[r2SCAN+rVV10] CsGdS2 [R-3m]: magnitude of e²qQ/h at the Gd site = 169 MHz, highest pure quadrupole resonance frequency of gadolinium = 84.4 MHz, S-site V_zz = -0.112 ×10²¹ V/m², (V_xx − V_yy)/V_zz at the S site = 0.10, magnitude of e²qQ/h at the S site = 0.188 MHz, highest pure quadrupole resonance frequency of sulfur = 0.094 MHz
[r2SCAN+rVV10] GaSF [Pnnm]: energy above the convex hull = 106 meV/atom, cohesive energy of the solid = 3.99 eV per atom, density ρ = 3.88 g/cm³
[r2SCAN] Ir2PdZn8 [Cmmm]: Ir 5d PDOS per atom integrated over occupied states = 8.6, barycentre of the filled part of the Ir 5d band referenced to the Fermi energy = -2.85 eV, Pd 4d PDOS per atom integrated over occupied states = 9.6, barycentre of the filled part of the Pd 4d band referenced to the Fermi energy = -3.45 eV, Zn 3d PDOS per atom integrated over occupied states = 10, barycentre of the filled part of the Zn 3d band referenced to the Fermi energy = -7.48 eV
[PBEsol] Ti6Cd2Cu [Fmmm], +1.5% uniaxial strain along [010]: lowest optical-branch frequency at the BZ center (negative for an imaginary mode) = 88.47 cm-1
[r2SCAN] Ca2YAg2Al7 [R-3m]: V/N = 20 Å³/atom
[Boltzmann equation in r2SCAN] BaGa(BO3)F2 [P-62c]: relative coherence contribution to the lattice thermal conductivity at 300 K (r2SCAN) = 9.00 %, κ_L,max/κ_L,min at 300 K (r2SCAN, BTE) = 1.01, lattice thermal conductivity along the least conductive direction at 300 K (BTE, r2SCAN) = 2.54 W m⁻¹ K⁻¹, mean relative phonon linewidth at 300 K (r2SCAN) = 2.8 %, directionally averaged lattice thermal conductivity κ_L at 300 K from the r2SCAN phonon BTE = 2.55 W m⁻¹ K⁻¹
[r2SCAN with spin–orbit coupling] Tl2MnTe2 [Ibam]: magnetocrystalline anisotropy K = 0.19 MJ/m³, magneto-crystalline anisotropy energy E_MCA = 0.20 meV per magnetic atom
[PBEsol] Ga3BP4 [P-4m2]: lowest optical-branch frequency at the BZ center (negative for an imaginary mode) = 86.03 cm-1, directionally averaged lattice thermal conductivity κ_L at 300 K = 38.13 W m⁻¹ K⁻¹, basal-plane (⊥ c) lattice thermal conductivity at T = 300 K = 41.22 W m⁻¹ K⁻¹, phonon thermal conductivity along the c-axis at 300 K = 31.95 W m⁻¹ K⁻¹, average lattice thermal conductivity of the isotopically pure crystal at 300 K = 40.08 W m⁻¹ K⁻¹
[r2SCAN+rVV10] LaBiO2 [P21/m]: density ρ = 7.57 g/cm³, energy relative to competing phases = 150 meV/atom, cohesive energy of the solid = 5.60 eV per atom, D(E_F) = 0.14 per eV per atom
[rVV10] Sc2SeTe2 [R-3m], +0.75% shear strain between [1-100] and [11-20]: lowest optical-branch frequency at the BZ center (negative for an imaginary mode) = 50.79 cm-1
[r2SCAN+rVV10] AcPd2Bi2 [P21/m]: bulk modulus K = 87 GPa
[r2SCAN] Nb4AlSnC2 [P-6m2]: bulk modulus K = 174 GPa
[r2SCAN+rVV10] non-crystalline (Al2O3)0.626(TiO2)0.228(HfO2)0.146 (remark: a learned potential made the glass): Born effective charge averaged over Al atoms = 2.92 e, Born effective charge averaged over Hf atoms = 4.66 e, Born effective charge averaged over O atoms = -2.03 e, Born effective charge averaged over Ti atoms = 4.33 e
[r2SCAN] MgZnSi2O6 [C2/c], at 300 K: lattice thermal conductivity = 7.0 W m⁻¹ K⁻¹, κ_L (isotopically pure) = 7.1 W m⁻¹ K⁻¹, polycrystalline lattice thermal conductivity (100 nm grain size) = 4.8 W m⁻¹ K⁻¹, lattice thermal diffusivity (D_lat) = 2.8 mm²/s, heat capacity at constant volume (C_v) = 2.51 MJ/(m³ K), heat-capacity-weighted mean anharmonic linewidth relative to frequency (%) = 1.7
[r2SCAN] Sc3Zn2Al2 [C2/m]: Re ε_r at 633 nm wavelength = 0.72, imaginary part of the relative permittivity at 633 nm = 22
[r2SCAN] ZrCo4Sn6 [I-42m]: 11 component of the elastic stiffness tensor in Voigt notation = 199 GPa, 12 component of the elastic stiffness tensor in Voigt notation = 61.3 GPa, 13 component of the elastic stiffness tensor in Voigt notation = 82.6 GPa, 33 component of the elastic stiffness tensor in Voigt notation = 220 GPa, 44 component of the elastic stiffness tensor in Voigt notation = 56.6 GPa, 66 component of the elastic stiffness tensor in Voigt notation = 31.9 GPa